Q: What does r2SCAN with HSE06 band edges give for Si at the P position in cobalt triphosphide (CoP3) (space group Im-3) (under the most favorable growth conditions for the defect)?
A: The defect formation energy ΔHD,q (q = 0, EF = EV) is -0.04 eV and the defect formation energy ΔHD,q (q = -1, EF = EV) is -0.03 eV.

Task: estimate the r2SCAN with HSE06 band edges result for a Mg-site vacancy in ordered Mg0.5Zn0.5Se0.5S0.5 (space group P3m1) (under the most favorable growth conditions for the defect).
Answer: defect formation energy ΔHD,q (q = +3, EF = EV) 0.80 eV, defect formation energy ΔHD,q (q = +2, EF = EV) 0.83 eV, defect formation energy ΔHD,q (q = -1, EF = EV) 2.77 eV and defect formation energy ΔHD,q (q = -2, EF = EV) 4.69 eV

Q: What does r2SCAN with HSE06 band edges give for F on S's site in Cu6Hg3As4S12 (space group R3) (site 9b at 0.11 0.34 0.72, in the growth that favours it most)?
A: The defect formation energy ΔHD,q (q = +1, EF = EV) is 0.57 eV, the defect formation energy ΔHD,q (q = -1, EF = EV) is 1.33 eV, the defect formation energy ΔHD,q (q = -2, EF = EV) is 3.04 eV and the defect formation energy ΔHD,q (q = -3, EF = EV) is 4.02 eV.

Q: What does r2SCAN+rVV10 with HSE06 band edges give for a Sb self-interstitial in ordered Ga0.5Al0.5Sb (space group I-42d) (under the most favorable growth conditions for the defect)?
A: The defect formation energy ΔHD,q (q = +1, EF = EV) is 2.73 eV, the defect formation energy ΔHD,q (q = 0, EF = EV) is 3.27 eV, the defect formation energy ΔHD,q (q = -1, EF = EV) is 3.86 eV, the defect formation energy ΔHD,q (q = -2, EF = EV) is 5.76 eV and the defect formation energy ΔHD,q (q = -3, EF = EV) is 6.95 eV.